DFT results

According to r2SCAN+rVV10, a randomly mixed alloy of (BiₓFe₁₋ₓ)₂S₃ (x = 0.625) (Pnma, no. 62) (remark: The cell didn't keep the structure that is given, since its atoms moved up to 1.2 Å from their sites and it was strained by 20%, so its values are those of a distorted form) has a mean sizes of spin moments in atomic spheres (Fe) of 3.54 μB and a mean sizes of spin moments in atomic spheres (S) of 0.08 μB. At the DFT (r2SCAN) level, a randomly mixed alloy of MnₓPd₁₋ₓNiAs (x = 0.722) (P-62m, no. 189) shows a mean sizes of spin moments in atomic spheres (Mn) of 3.74 μB and a mean sizes of spin moments in atomic spheres (Ni) of 0.10 μB.